First-principles data

r2SCAN predicts that Ta8Os in I4/mmm has a cell volume per atom of 17 Å³ per atom.